Simulation summary

With r2SCAN meta-GGA, we obtain for MgNi2P in Pnma a D_calc of 5.71 g/cm³, a ΔE vs. competing phases of -14 meV atom⁻¹, an atomization energy per atom of 4.18 eV per atom and a D(E_F) of 0.35 per eV per atom.
Calculations on Y4As3 in R-3m with r2SCAN+D4 yield a D_calc of 5.17 g/cm³, a ΔE vs. competing phases of 55 meV atom⁻¹ and a D(E_F) of 0.39 per eV per atom.
Calculations on GeSeS glass (atomic ratio Ge:Se:S = 31:57:12) with r2SCAN+rVV10 (remark: a learned potential made the glass) yield a material density of 3.89 g/cm³.
Calculations on ZrVF6 in Fm-3m with r2SCAN meta-GGA yield a D_calc of 3.16 g/cm³, a ΔE vs. competing phases of 0 meV atom⁻¹ and an atomization energy per atom of 5.61 eV per atom.
With r2SCAN meta-GGA, we obtain for MgCa2Pt2 in Immm a D_calc of 7.476 g/cm³, a mean nearest-neighbour distance of 2.819 Å, a lattice constant a of 4.284 Å, a b lattice parameter of 5.854 Å, a cell length c of 8.762 Å and a ⟨d⟩ from the Ca site to its 11 NNs of 3.233 Å.
With r2SCAN meta-GGA, we obtain for Hf2FeCo3 in R-3m a D_calc of 11.7 g/cm³.
Calculations on Li3UN3 in I4mm with r2SCAN meta-GGA yield a D_calc of 5.89 g/cm³, a ΔE vs. competing phases of 194 meV atom⁻¹ and an atomization energy per atom of 4.47 eV per atom.
With r2SCAN+rVV10, we obtain for Ge–Al–Ti–O glass (21.5 at.% Ge, 11.6 at.% Al, 2.1 at.% Ti and 64.7 at.% O) (remark: a learned potential made the glass) a material density of 3.815 g/cm³, a tensile modulus of 80.583 GPa, an avg. CN of cations of 4.384, an average bond length of 1.786 Å and an energy of formation from the elements of -2.227 eV per atom.